Computed values

[hybrid DFT (HSE06)] ZnMgS2 [P3m1], 3 + 3 superlattice: calculated E_gap = 3.6 eV
[DFT (r2SCAN)] Mg3CaSi4O12 [C2]: mean atomic volume = 11 Å3/atom
[hybrid DFT (HSE06)] GaZnMg4 [P4/mmm], +3% uniaxial strain along [100]: DOS within ~0.2 eV of EF = 0.325 states/eV per atom
[r2SCAN+rVV10] HfCl2F2 [P2/c]: energy separation between the two highest valence bands = 0.00 eV
[r2SCAN+rVV10] MgAg2SiTe4 [I-42m]: root-mean-square displacement of Ag along one axis at 0 K = 0.055 Å, root-mean-square displacement of Mg along one axis at 0 K = 0.066 Å, root-mean-square displacement of Si along one axis at 0 K = 0.052 Å, root-mean-square displacement of Te along one axis at 0 K = 0.044 Å
[DFT (r2SCAN)] AlZn8Ag2 [C2/m]: imaginary part of the interband dielectric function at 0.5 eV = 158, imaginary part of the interband dielectric function at 0.75 eV = 108, imaginary part of the interband dielectric function at 1 eV = 61, imaginary part of the interband dielectric function at 1.25 eV = 40, imaginary part of the interband dielectric function at 1.5 eV = 29, imaginary part of the interband dielectric function at 2 eV = 15
[DFT (r2SCAN)] RhHf3N [Cmcm]: DOS at EF with SOC = 0.43 per eV per atom, cohesive energy per atom with spin-orbit coupling (SOC) = 6.85 eV/atom
[DFT (r2SCAN)] (100) Al21Pd8 surface [I4_1/a], top layer a half-occupied layer of Al, then Al and Al: average surface stress (fxx + fyy)/2 (positive in tension) = 1.2 N/m
[DFT (r2SCAN)] Zn2CaNa2S4 [C2/m]: energy above the hull (EAH) = 62 meV atom⁻¹, E_coh per atom = 3.47 eV/atom, crystal density = 2.89 g/cm^3
[DFT (r2SCAN)] SnCa5S6 [C2/m]: second-order elastic constant C46 = 12.0 GPa
[hybrid DFT (HSE06)] wurtzite AlN [P63mc], B on Al's site next to B on Al's site (remark: some electrons of B_Al–B_Al(-2) may be the host's own): metastable (-/2-) CTL above the VBM = 4.74 eV, metastable (-/2-) CTL below the CBM = 0.86 eV
[TASK] ZnMg2S3 [Cmc2_1]: calculated E_gap = 5.3 eV
[r2SCAN+rVV10] C2H8N4O4Se [P-1]: second-order elastic constant C24 = -0.7 GPa, second-order elastic constant C25 = -2.9 GPa, second-order elastic constant C26 = 0.7 GPa, second-order elastic constant C34 = -11.2 GPa, second-order elastic constant C35 = -8.8 GPa, second-order elastic constant C36 = 5.0 GPa
[DFT (r2SCAN)] GaRu6Ti5 [Immm]: density of states at the Fermi level = 0.24 per eV per atom
[DFT (r2SCAN)] amorphous Ta62Nb23B8Pd7 (remark: a learned potential made the glass): specific heat capacity in the harmonic approximation at 100 K = 0.119 J/g·K, specific heat capacity in the harmonic approximation at 150 K = 0.143 J/g·K, specific heat capacity in the harmonic approximation at 200 K = 0.154 J/g·K, specific heat capacity in the harmonic approximation at 250 K = 0.160 J/g·K, specific heat capacity in the harmonic approximation at 300 K = 0.164 J/g·K, specific heat capacity in the harmonic approximation at 400 K = 0.169 J/g·K
[HSE06+SOC] TlC4O2F2 [P-1], free carriers (electrons): S at carrier concentration 1e+18 cm⁻³ and T = 300 K = -507 μV K⁻¹, S at carrier concentration 1e+19 cm⁻³ and T = 300 K = -311 μV K⁻¹, S at carrier concentration 1e+20 cm⁻³ and T = 300 K = -134 μV K⁻¹, S at carrier concentration 1e+21 cm⁻³ and T = 300 K = -25 μV K⁻¹
[DFT (r2SCAN)] Zn3Mo2Ti4C3 [C2/c]: Ti 3d contribution to N(EF) in states per eV per Ti atom = 1.22, Mo 4d contribution to N(EF) in states per eV per Mo atom = 0.97, Zn 3d contribution to N(EF) in states per eV per Zn atom = 0.026, C 2p contribution to N(EF) in states per eV per C atom = 0.090
[DFT (r2SCAN)] TiGa2BaO6 [R3m]: energy above the convex hull of competing phases = 23 meV atom⁻¹
[DFT (r2SCAN)] Ga4FeSr [Pmma]: magnetic moment per atom = 0.0 μB/atom
[DFT (r2SCAN)] ScMg2In5 [I4/mmm]: imaginary part of the interband dielectric function at 3 eV = 12, imaginary part of the interband dielectric function at 5 eV = 2.3
[r2SCAN with HSE06 band edges] aragonite calcium carbonate, point defect Li_{i}, in the growth that favours it most: midgap formation energy = 0.79 eV
[r2SCAN+rVV10] Sr(OH)I·4H2O [P-1]: I NQCC (absolute value) = 108 MHz, highest-frequency I NQR line = 28.9 MHz
[DFT (r2SCAN)] SrCa(O2)2 [C2]: second-order elastic constant C44 = 47.7 GPa, second-order elastic constant C55 = 48.9 GPa, second-order elastic constant C66 = 32.8 GPa, second-order elastic constant C15 = 3.3 GPa, second-order elastic constant C25 = -13.1 GPa, second-order elastic constant C35 = -4.1 GPa
[DFT (r2SCAN)] SrBaGe [Pnma]: u_rms(Ge) along a at 298 K = 0.127 Å, √⟨u_b²⟩ of Ge at 298 K = 0.124 Å, rms thermal displacement of Ge atoms parallel to c at 298 K = 0.122 Å